Simulation summary

Calculations on Pd₃AuCu₂Sn₈ (space group Pm, #6) with PBEsol yield an enthalpy of formation of -0.30 eV/atom.
Calculations on anatase titanium(IV) oxide (space group I4₁/amd, #141) (+1.5% [100] uniaxial strain, lateral dimensions fixed) with DD-PBE0 yield a calculated electronic band gap of 3.54 eV. Experimentally, unstrained TiO2 (anatase, I41/amd) has a band gap of 3.18 eV.
Calculations on Er₁₀Mn₁₃C₁₈ (space group I4̄3m, #217) with r2SCAN yield a DOS at EF of 0.14 per eV per atom.
Calculations on a LaRhP(112) slab (space group I4₁md, #109) (terminated by P over La) with r2SCAN yield a workfunction of 3.55 eV.
Calculations on Na2PtTeO6 (space group P-31c) (at 300 K) with r2SCAN yield an a-axis κph within one 100 nm crystallite of 8.2 W/m-K, an intragrain lattice thermal conductivity along b for a grain size of 100 nm of 8.2 W/m-K and a grain-interior phonon thermal conductivity parallel to c at 100 nm grain size of 1.8 W/m-K.
Calculations on RbCrUO₆(NO₃) (space group P2₁/c, #14) with r2SCAN shifted to the HSE06 gap yield a direct optical absorption onset E_onset at 1 μm⁻¹ of 4.00 eV, a calculated absorption edge offset above Eg of 0.06 eV, a direct optical absorption onset E_onset at 10 μm⁻¹ of 4.10 eV, an α at 589 nm (direct transitions only) of 0.00 per μm and an ideal solar cell efficiency for a 0.5 μm thick absorber with direct absorption only of 0.0 %.
With r2SCAN, we obtain for the random-alloy phase of Gd₂TiSnO₇ (space group Fd3̄m, #227) a mean absolute spin magnetic moment within Gd atomic spheres of 6.84 μ_B.
With GW (G0W0 from r2SCAN), we obtain for rhombohedral copper(I) ferrite a Z(VBM) of 0.65 and a quasi-particle pole strength at the conduction band bottom of 0.61.
Calculations on a complex of H in an interstitial position and S substituting for N in GaN (gallium mononitride) with HSE06 yield an association energy for EF at the VBM (positive = bound) of -0.50 eV, an association energy for EF at midgap (positive = bound) of -0.50 eV, an association energy for EF at the CBM (positive = bound) of 0.81 eV and an association energy for neutral defects (positive = bound) of 1.54 eV.
With MACE-MPA-0 (machine-learned potential), we obtain for Sr₂CdO₃ (space group I4/mmm, #139) a V/N of 16.3 Å³/atom.
With r2SCAN with HSE06 band edges, we obtain for Li substituting for Zn in CaZnO₂ (space group Pna2₁, #33) (in the growth regime where the defect forms most readily) a ΔEf(q = +1) with the Fermi energy at the VBM of 0.87 eV, a ΔEf(q = 0) with the Fermi energy at the VBM of 1.38 eV and a ΔEf(q = -1) with the Fermi energy at the VBM of 2.53 eV.
Calculations on Hf₆RhSn₂ (space group P6̄2m, #189) with r2SCAN yield an elastic stiffness constant C11 of 211 GPa, an elastic stiffness constant C12 of 92.5 GPa, an elastic stiffness constant C13 of 96.7 GPa, an elastic stiffness constant C33 of 182 GPa and an elastic stiffness constant C44 of 89.8 GPa.
With r2SCAN + SOC, we obtain for Zr₄FeIr (space group I422, #97) a μ_orb of Ir (spins ∥ c) of -0.001 μ_B and an orbital magnetic moment of iron with spins along the a axis of 0.049 μ_B.
Calculations on Fe(110) on ZrO2(111) (baddeleyite structure) with r2SCAN+rVV10 yield an interface distance d_int of 1.34 Å.
With r2SCAN+rVV10, we obtain for CdAlAsSe (space group R3m, #160) an elastic stiffness constant C11 of 105 GPa, an elastic stiffness constant C12 of 42.8 GPa, an elastic stiffness constant C13 of 40.7 GPa, an elastic stiffness constant C33 of 126 GPa, an elastic stiffness constant C44 of 23.4 GPa and an elastic stiffness constant C14 of -9.0 GPa.
Calculations on Sr₃ZnO₄ (space group R3̄c, #167) with TASK yield a calculated electronic band gap of 3.71 eV.
With r2SCAN+rVV10, we obtain for ScPSe₂S₂ (space group P1̄, #2) an electron effective mass along a direction 11° from [100] of 0.62 m0, an electron effective mass m* along a direction tilted 7° from the reciprocal axis b* of 0.94 m0 and a me* at 10° from the ab-plane normal of 7.1 m0.
Calculations on Er(NO3)3 (space group P21/c) with r2SCAN+rVV10 yield a Pugh ratio (K/G) of 1.75, a longitudinal wave velocity of 3.68 km/s, a transverse acoustic velocity of 2.09 km/s, a Debye velocity of 2.33 km/s, a ΘD of 304 K and a κ_min of 0.84 W/m-K.
Calculations on Bi₄SnSe₇ (space group P3̄m1, #164) with r2SCAN+rVV10 yield a u_rms,∥c(Bi, 298 K) of 0.131 Å, a u_rms,⊥c(Bi, 298 K) of 0.104 Å, a u_rms,∥c(Sn, 298 K) of 0.138 Å, a u_rms,⊥c(Sn, 298 K) of 0.111 Å, a u_rms,∥c(Se, 298 K) of 0.118 Å and a u_rms,⊥c(Se, 298 K) of 0.099 Å.
Calculations on EuCoOSe (space group P6₃mc, #186) with r2SCAN yield a plasma frequency of 0.59 eV, a root-mean-square Fermi velocity of 0.86 ×10⁵ m/s, a λ × ρ0 of 163 ×10⁻¹⁶ Ω m², a minimum plasma energy ħω_p of 0.55 eV, an ωp,max of 0.66 eV and a best-axis ρλ of 155 ×10⁻¹⁶ Ω m².
Calculations on conduction-band electrons in Ruddlesden–Popper Sr₃Ti₂O₇ with HSE06 + SOC yield a Seebeck coefficient α for a doping density of 1e+18/cm³ at 600 K of -597 μV K⁻¹, a Seebeck coefficient α for a doping density of 1e+19/cm³ at 600 K of -400 μV K⁻¹, a Seebeck coefficient α for a doping density of 1e+20/cm³ at 600 K of -208 μV K⁻¹ and a Seebeck coefficient α for a doping density of 1e+21/cm³ at 600 K of -50 μV K⁻¹.
Calculations on P-3m1 AgScSe2(10-12) on I-42d CuBSe2(110) with r2SCAN+rVV10 yield a minimum interfacial distance of 2.12 Å and a dipole-induced potential shift at the interface of 0.07 eV.
With r2SCAN shifted to the HSE06 gap + SOC, we obtain for K₈Bi₂Se (space group Immm, #71) a refractive index n along [100] at λ = 589 nm of 2.66, a refractive index along the b axis at 589 nm of 2.87 and a refractive index at 589 nm for light polarized along c of 2.85.
With r2SCAN+U, we obtain for La₂CoSnO₆ (space group C2/m, #12) an elastic stiffness constant C46 of -7.0 GPa.